Computed values

Boltzmann equation in r²SCAN predicts that Zn2Mn2GeO8 (C2/m) (temperature: 300) has an average frequency-normalised phonon broadening at 300 K at the r2SCAN level of 1.7 % and a relative coherence contribution to the lattice thermal conductivity at 300 K (BTE, r2SCAN) of 3.13 %.